First-principles data

crystal, space group, method, remark, result
Ag2CuAl, P4/mmm, HISS, doubtful: it relaxed to a cell whose proportions differ from the given one's by over 8%, unit cell volume (4 atoms) 61.68 Å³; volume per atom 15.42 Å³
orthorhombic ZnAuLa₂, #51, r2SCAN, -, unit cell volume (8 atoms) 213.4 Å³; volume per atom 26.68 Å³